DFT-r2SCAN run on Hf6In2N (Fm-3m, no. 225) finished: density of states at the Fermi level = 0.99 per eV per atom
DFT-r2SCAN run on Ca2Mg2Pd15 (R-3m, no. 166) finished: density of states at the Fermi level = 0.94 per eV per atom
DFT-r2SCAN run on Ta2V4Ga3N3 (C2/c, no. 15) finished: density of states at the Fermi level = 0.43 per eV per atom
DFT-r2SCAN run on Ba2Mg3Ge4 (C2/m) finished: density of states at the Fermi level = 0.29 per eV per atom
DFT-r2SCAN run on Y5AgGa4 (P4/mmm, no. 123) finished: density of states at the Fermi level = 0.52 per eV per atom
DFT-r2SCAN run on YbRh6P4 (P-6, no. 174) finished: density of states at the Fermi level = 0.79 per eV per atom
DFT-r2SCAN run on α-yttrium trialuminide finished: density of states at the Fermi level = 0.34 per eV per atom
DFT-r2SCAN run on Ca6Au2Sn7 (C2/m, no. 12) finished: density of states at the Fermi level = 0.27 per eV per atom
DFT-r2SCAN run on Ir4PdB4 (P-1) finished: density of states at the Fermi level = 0.33 per eV per atom
r2SCAN+rVV10 run on BaYS2 (R3m, no. 160) finished: density of states at the Fermi level = 0.54 per eV per atom
DFT-r2SCAN run on Y2Au3Si (Fmmm, no. 69) finished: density of states at the Fermi level = 0.58 per eV per atom
DFT-r2SCAN run on Pt5Si (C2/m, no. 12) finished: density of states at the Fermi level = 0.68 per eV per atom
DFT-r2SCAN run on MgPd14Sb (P4/mmm) finished: density of states at the Fermi level = 1.04 per eV per atom
DFT-r2SCAN run on Sc5Mg2Pt2In (P4/mbm, no. 127) finished: density of states at the Fermi level = 0.73 per eV per atom
DFT-r2SCAN run on Rb3Li2ZnF9 (P-3m1, no. 164) finished: density of states at the Fermi level = 0.49 per eV per atom
DFT-r2SCAN run on CaAuSn (Pnma, no. 62) finished: density of states at the Fermi level = 0.29 per eV per atom
DFT-r2SCAN run on Ti4CuAu (P4/mmm, no. 123) finished: density of states at the Fermi level = 0.46 per eV per atom
DFT-r2SCAN run on Ti5ZnSn3 (P63/mcm, no. 193) finished: density of states at the Fermi level = 0.61 per eV per atom
DFT-r2SCAN run on CaCu2Al2 (I4/mmm, no. 139) finished: density of states at the Fermi level = 0.48 per eV per atom
DFT-r2SCAN run on SrCa2Pd6PtB2 (R-3m) finished: density of states at the Fermi level = 0.21 per eV per atom
DFT-r2SCAN run on Pd6AlSe2 (I4mm) finished: density of states at the Fermi level = 0.45 per eV per atom
DFT-r2SCAN run on TiPH (P-6m2) finished: density of states at the Fermi level = 0.042 per eV per atom
r2SCAN+rVV10 run on K5OCl (C2/c) finished: density of states at the Fermi level = 0.30 per eV per atom
DFT-r2SCAN run on SrAg6Ga2 (P4/mmm, no. 123) finished: density of states at the Fermi level = 0.39 per eV per atom